Task: estimate the r²SCAN result for TaV4Fe5 in P4/mmm.
Answer: bulk modulus B_0 127 GPa

Q: What does PET-OMat-S (machine-learned potential) give for NiGa2P3 in Cm?
A: The bulk modulus B_0 is 80 GPa.

Task: estimate the r2SCAN+rVV10 result for In3GaBi in P21/m.
Answer: bulk modulus B_0 39 GPa

Task: estimate the r2SCAN+rVV10 result for NbMo2Se4S2 in R3m.
Answer: bulk modulus B_0 52 GPa

Q: What does LDA give for Sc2FeAlC in P4/mmm?
A: The bulk modulus B_0 is 145 GPa.

Task: estimate the r²SCAN result for Fe3Ni in P4/mmm.
Answer: bulk modulus B_0 186 GPa

Q: What does r²SCAN give for KIO4 in I41/a?
A: The bulk modulus B_0 is 26 GPa.

Q: What does r²SCAN give for La2Ir4AsP3 in P-4m2?
A: The bulk modulus B_0 is 182 GPa.

Task: estimate the PET-OMat-S (machine-learned potential) result for VIrPb in F-43m.
Answer: bulk modulus B_0 158 GPa

Task: estimate the r²SCAN result for AgZrPd2 in P6_3/mmc.
Answer: bulk modulus B_0 148 GPa

Task: estimate the r²SCAN result for ScZrZnAl in P4mm.
Answer: bulk modulus B_0 97 GPa

Task: estimate the r²SCAN result for Y2NiIr2 in Immm.
Answer: bulk modulus B_0 145 GPa

Task: estimate the r²SCAN result for Sm2OSeF2 in P6_3/m.
Answer: bulk modulus B_0 94 GPa

Task: estimate the r2SCAN+rVV10 result for RbTmS2 in R-3m.
Answer: bulk modulus B_0 51 GPa

Q: What does MACE-MPA-0 (machine-learned potential) give for HfRu2P2 in I4/mmm?
A: The bulk modulus B_0 is 220 GPa.

Q: What does PET-OMat-S (machine-learned potential) give for InMnVF6 in P-31c?
A: The bulk modulus B_0 is 31 GPa.

Task: estimate the r2SCAN+U result for TlMnF4·H2O in C2/c.
Answer: bulk modulus B_0 28 GPa

Task: estimate the r²SCAN result for Y2Ir3ZnGe4 in P-4m2.
Answer: bulk modulus B_0 149 GPa

Task: estimate the r²SCAN result for Ge(PO4)F in Pnma.
Answer: bulk modulus B_0 99 GPa

Q: What does r²SCAN give for Ni4Ta2O9 in P-3c1?
A: The bulk modulus B_0 is 195 GPa.

Q: What does r²SCAN give for Ta3Cr8Al in P3m1?
A: The bulk modulus B_0 is 244 GPa.

Q: What does r2SCAN+rVV10 give for CdZnSi2As4 in I-4?
A: The bulk modulus B_0 is 75 GPa.

Task: estimate the r²SCAN result for Hf3Pd3Sb4 in I-43d.
Answer: bulk modulus B_0 128 GPa

Task: estimate the r²SCAN result for Ca2Au3GaAl4 in P-4m2.
Answer: bulk modulus B_0 84 GPa